First-principles data

## BaCuInSn2 (Imm2)
r²SCAN results
average Bader volume of Ba: 27.7 Å^3
average Bader volume of Cu: 19.0 Å^3
average Bader volume of In: 26.2 Å^3
average Bader volume of Sn: 30.2 Å^3

## ordered W0.875Mo0.125 (R-3m, No. 166)
r²SCAN results
real dielectric function ε1(633 nm): 6.5
Im(ε) at 633 nm: 26

## NdRe2 (P63/mmc)
r²SCAN results
Drude plasma energy ħΩ_p: 3.55 eV
rms band velocity at the Fermi level: 3.50 ×10⁵ m/s
ρ0λ product: 16.1 ×10⁻¹⁶ Ω m²
lowest Drude plasma frequency: 3.48 eV
max. plasma freq.: 3.58 eV
ρ × λ (best axis): 15.9 ×10⁻¹⁶ Ω m²

## ZrAu2Al (P6_3/mmc, No. 194), -1.6% biaxial strain in the (0001) plane
MACE-MPA-0 (machine-learned potential) results
ΔE vs. the undeformed cell: 8.265 meV/atom
half-trace of the in-plane stress tensor (compression negative): -4.475 GPa

## LiTmSiO4 (Pnma, No. 62)
r²SCAN results
DOS effective mass md* of the conduction band: 0.53 m_e
conduction-band effective DOS at room temperature: 9.7e+18 cm^-3
energy difference between the first and second conduction bands: 0.88 eV
effective mass of holes: 3.7 m_e
mh* (DOS): 8.9 m_e
valence band effective density of states Nv at room temperature: 6.6e+20 cm^-3

## Pd2AuIn4 (C2/m, No. 12)
r²SCAN results
N(E) within ~0.2 eV of EF: 0.390 states/eV per atom

## La6Ge2PSe3 (C2/m, No. 12)
r2SCAN+rVV10 results
imaginary dielectric function ε2 (interband only) at 3 eV: 7.7
imaginary dielectric function ε2 (interband only) at 5 eV: 7.6

## Cu2InGaSeS3 (P1), temperature: 600, bands: hse06, doping: 19
Boltzmann transport at a constant relaxation time (r2SCAN's bands fitted to HSE06's, with spin-orbit coupling) results
p-type Seebeck coefficient S (10¹⁹ cm⁻³, 600 K, CRTA): 481 μV/K
m*_cond (10¹⁹ holes/cm³, 600 K): 0.87 m_e
Fermi surface complexity factor at a hole concentration of 10¹⁹ cm⁻³ and 600 K: 3.8
p-type power factor maximised over carrier concentration at 600 K for a 10 fs scattering time: 46.6 μW/(cm K²)
p-type PF_max (best axis, 600 K, τ = 10 fs): 47.4 μW/(cm K²)
peak σS² along the most favourable axis relative to σS² along the least favourable axis at equal p-type doping (600 K): 1.0

## CaMg3SiN4 (I4_1/a, No. 88)
r2SCANh results
E_form: -1.21 eV per atom

## YCu2Al (R-3m, No. 166)
GGA-PBEsol results
C13: 70.56 GPa
C33: 65.26 GPa
C44: 50.28 GPa
ħω_p (directional average): 4.983 eV
intraband plasma frequency ωp (E ∥ ab): 5.522 eV
Drude plasma frequency for light polarized along c: 3.674 eV

## Ta4Nb3Sn (P4/mmm, No. 123)
r²SCAN results
elastic modulus c11: 266 GPa
elastic modulus c12: 126 GPa
elastic modulus c13: 146 GPa
elastic modulus c33: 257 GPa
elastic modulus c44: 63.5 GPa
elastic modulus c66: 48.1 GPa

## mazorite (tribasic barium phosphate), at 600 K
r²SCAN results
force from third-order IFCs as % of that from second-order IFCs at classical thermal displacements: 21
100 × τ_4ph⁻¹/τ_total⁻¹ for heat-carrying modes: 29
percentage contribution of tunneling to thermal conductivity: 33